Task: estimate the r2SCAN+D3(BJ)-ATM+SOC result for orthorhombic As1 Bi1 In3 P1 (space group Imm2) (on the lattice of In3PAsSb).
Answer: computed electronic band gap 0.0 eV

Q: What does vdW-DF-cx give for tetragonal Ag2 Cd1 I4 (space group I4̄2m) (-1.2% biaxial strain in the (100) plane) (remark: without LO-TO splitting)?
A: The maximum zone-center phonon frequency (no LO-TO splitting) is 153 cm^-1.

Q: What does r2SCAN+rVV10 give for triclinic C₁₅H₁₆N₂O₄S (space group P1̄)?
A: The effective hole mass 22° away from the [011̄] direction is 14 m0 and the effective hole mass 21° away from the [11̄1̄] direction is 26 m0.

Task: estimate the r2SCAN+rVV10 with HSE06 band edges result for WTeS on WTeSe (remark: this method failed a lab check: barrier for holes).
Answer: VBO (WTeSe relative to WTeS) 0.601 eV

Task: estimate the r2SCAN result for monoclinic ordered Rb₀.₅K₁.₅ZnAsH (space group Pm) (-2.4% uniaxial strain along [001]).
Answer: lowest optical phonon frequency at Γ (imaginary shown as negative) 49.51 cm^-1, mean electronic dielectric constant ε_∞ 5.205 and orientationally averaged refractive index in the long-wavelength limit 2.281

Task: estimate the r2SCAN result for monoclinic Ca1 Cr1 Cu1 Se3 (space group P2₁/m).
Answer: second-order elastic constant C46 -0.2 GPa

Q: What does r2SCAN, with independent particles give for MgTi2N3 (space group P-3m1)?
A: The k (film, λ = 248 nm) is 1.60 and the film RI at 248 nm is 2.90.

Task: estimate the r2SCAN with HSE06 band edges result for C on O's site in ferroelectric LiNbO3 (space group R3c) (remark: further charges may be stable).
Answer: emission bandwidth at room temperature for hole capture by a center of charge -2 0.66 eV

Task: estimate the r2SCAN+rVV10 result for triclinic C₁₄H₁₂O₃ (space group P1̄).
Answer: E_f -0.2 eV atom⁻¹

Task: estimate the r2SCAN result for CsCl-type NiAl (+2% uniaxial strain along [110], other dimensions held).
Answer: lowest optical phonon frequency at Γ (imaginary shown as negative) 284.2 cm^-1

Task: estimate the r2SCAN result for a (210)-oriented cubic ordered Ga₀.₂₅Al₀.₇₅N surface (space group P4̄3m) (outermost layer Ga (out of GaAl), subsurface half a layer of N, half a layer of Al and 2 N, from the bulk band edges).
Answer: surface ionization energy 5.4 eV

Q: What does r2SCAN give for tetragonal Ag1 Au1 Sn2 Sr1 (space group I4̄m2)?
A: The maximum ρλ over the transport axes is 18.7 ×10⁻¹⁶ Ω m².

Task: estimate the r2SCAN result for ullmannite-type BiIrSe.
Answer: strongest IR peak position 156 cm^-1, highest infrared intensity among the vibrational modes 218 km/mol, ΣI_IR 523 km/mol and wavenumber of the highest-lying longitudinal polar phonon 215 cm^-1

Task: estimate the DD-r2SCANH result for monoclinic Cd1 Pb1 S4 Sr2 (space group P2/m).
Answer: computed E_g^dir 3.432 eV

Q: What does r2SCAN give for a (001)-oriented layered perovskite KLaTiO₄ surface (outermost layer K, subsurface O)?
A: The mean in-plane tensile surface stress is 0.4 N/m.

Task: estimate the LDA result for orthorhombic Cr1 Mn3 Ni2 (space group Amm2) (+2.4% biaxial strain in the (001) plane).
Answer: reflectivity R(λ = 589 nm) 72.79 %, refractive index at a wavelength of 589 nm 3.702, optical constant k at λ = 589 nm 5.684, refractive index at a wavelength of 193 nm 1.023 and optical constant k at λ = 193 nm 2.122